Within r2SCAN, Ti5Zn2Ga (space group I4/mmm) is found to have a total magnetic moment per formula unit of 2.31 μB.

Within PBEsol, Na2Ag2Br3Cl (space group P4/mmm) is found to have a total spin moment of 0.00 μB/formula unit.

Within r2SCAN+U, Li2BiFe3O8 (space group R-3m) is found to have a total spin moment per formula unit of 0.00 μB.

Within r2SCAN, Th2N2ICl (space group P4mm) is found to have a net magnetic moment of 0.00 μB per formula unit.

Dy2IrAu (space group Fm-3m) was studied in r2SCAN (remark: 4f moments left out), where its total magnetic moment per formula unit equals 0.00 μB.

Within r2SCAN+U+rVV10, triclinic NiV2O6 (remark: the magnetic order is undecided) is found to have a magnetic moment of 2.00 μB/formula unit.

Within r2SCAN, AgGaSiO5 (space group P1) is found to have a magnetic moment of 0.04 μB/formula unit.

NaCa5TaO8 (space group Immm) was studied in r2SCAN, where its total spin moment equals 0.00 μB per formula unit.

Within r2SCAN, HgSn4 (space group P6/mmm) is found to have a magnetic moment of 0.00 μB/formula unit.

Within HSE06, Mn3As (space group Pm-3n) is found to have a net moment per formula unit of 10.22 μB.

Within r2SCAN+U, CdIn2NpCl8 (space group P2/m) is found to have a magnetic moment of 0.00 μB/formula unit.

Mg2TaN3 (space group C2/m) was studied in r2SCAN, where its total magnetic moment equals 0.00 μB/formula unit.

La2Ni5C3 (space group P4/mbm) was studied in PBE, where its magnetic moment equals 0.00 μB/formula unit.

TbFeC2 (space group Amm2) was studied in r2SCAN (remark: 4f moments left out), where its net magnetic moment equals 0.00 μB per formula unit.

Within PBE, Ce3Sb (space group Pm-3m) is found to have a total magnetic moment per formula unit of 2.65 μB.

Within SOGGA11, NdBi2O4I (space group P4/mmm) (remark: other calculations of this phase find no net moment) is found to have a magnetic moment per formula unit of 2.98 μB.

NaGdAu2Ge2 (space group P-3m1) was studied in PBE, where its total spin moment equals 0.00 μB/formula unit.

rocksalt ZrN (space group Fm-3m) was studied in r2SCAN, where its total spin moment per formula unit equals 0.00 μB.

Within r2SCAN, Nb2Co4Zn3 (space group C2/m) is found to have a magnetic moment of 0.00 μB per formula unit.

Within r2SCAN, Sc5Ag3 (space group P4/mmm) is found to have a total magnetic moment of 0.00 μB per formula unit.

Within r2SCAN, Tl7Fe2O2Cl8 (space group P4/mmm) is found to have a net magnetic moment of 0.00 μB per formula unit.

Li4Ru3NiO8 (space group R-3m) was studied in LDA (remark: another spin order may be lower), where its magnetic moment equals 5.46 μB/formula unit.

Within r2SCAN+U, InTiF4 (space group Pnma) is found to have a net moment of 0.00 μB/formula unit.

Tl2LaBr5 (space group Pnma) was studied in r2SCAN+rVV10, where its total magnetic moment per formula unit equals 0.00 μB.

Within r2SCAN, GeSi2O6 (space group P31) is found to have a net moment of 0.00 μB/formula unit.

CoZn6 (space group Cmmm) was studied in r2SCAN, where its magnetic moment per formula unit equals 0.00 μB.

Within vdW-DF, BaIrAlO6 (space group P-31m) is found to have a total magnetization per formula unit of 0.04 Bohr magnetons.

Rb2BaAu4 (space group R-3m) was studied in r2SCAN, where its net moment per formula unit equals 0.00 μB.

ZrV3Ru4 (space group P4/mmm) was studied in OFR2 (remark: another spin order may be lower), where its total spin moment equals 2.24 μB per formula unit.

LaAl3Te6 (space group I422) was studied in r2SCAN, where its total spin moment per formula unit equals 0.00 μB.

CoPtMnNi (space group P4mm) was studied in SCAN (remark: another spin order may be lower), where its net magnetic moment equals 6.68 μB/formula unit.

Within r2SCAN+rVV10, RbLi2Br3 (space group Immm) is found to have a net magnetic moment of 0.00 μB per formula unit.